First-principles data

* ordered K₀.₅Na₁.₅ZnGe (space group Pm, no. 6): r2SCAN meta-GGA field gradient Vzz (K) -1.37 ×10²¹ V/m², field gradient's asymmetry (K) 0.37, quadrupole coupling size (K) 2.00 MHz, highest NQR line (K) 1.02 MHz, field gradient Vzz (Zn) -13.6 ×10²¹ V/m²
* K2Zn2SbAs (space group P-6m2): r2SCAN+rVV10 field gradient Vzz (K) -0.89 ×10²¹ V/m², field gradient's asymmetry (K) 0.00, quadrupole coupling size (K) 1.30 MHz, highest NQR line (K) 0.651 MHz, field gradient Vzz (Sb) -4.07 ×10²¹ V/m², field gradient's asymmetry (Sb) 0.00
* MgAgLaTe₃ (space group P2₁/m, no. 11): r2SCAN+rVV10 field gradient Vzz (Mg) -0.35 ×10²¹ V/m², field gradient's asymmetry (Mg) 0.52, quadrupole coupling size (Mg) 1.69 MHz, highest NQR line (Mg) 0.484 MHz
* SnVRh₂ (space group I4/mmm, no. 139): r2SCAN meta-GGA field gradient Vzz (Sn) -0.70 ×10²¹ V/m², field gradient's asymmetry (Sn) 0.00
* LaGa(PO4)2 (space group P-3): r2SCAN meta-GGA field gradient Vzz (La) -8.46 ×10²¹ V/m², field gradient's asymmetry (La) 0.00, quadrupole coupling size (La) 42.1 MHz, highest NQR line (La) 9.03 MHz, field gradient Vzz (Ga) -1.87 ×10²¹ V/m², field gradient's asymmetry (Ga) 0.00
* AgO₂F (space group P2₁, no. 4): r2SCAN+rVV10 field gradient Vzz (Ag) -6.22 ×10²¹ V/m², field gradient's asymmetry (Ag) 0.89, field gradient Vzz (F) -7.68 ×10²¹ V/m², field gradient's asymmetry (F) 0.69
* Sc2HfZn2 (space group Cmcm): r2SCAN meta-GGA field gradient Vzz (Hf) 9.49 ×10²¹ V/m², field gradient's asymmetry (Hf) 0.10, quadrupole coupling size (Hf) 774 MHz, highest NQR line (Hf) 166 MHz
* BeHgSe₂ (space group I-42d, no. 122): r2SCAN meta-GGA field gradient Vzz (Be) -0.058 ×10²¹ V/m², field gradient's asymmetry (Be) 0.00, quadrupole coupling size (Be) 0.074 MHz, highest NQR line (Be) 0.037 MHz, field gradient Vzz (Se) -6.08 ×10²¹ V/m², field gradient's asymmetry (Se) 0.02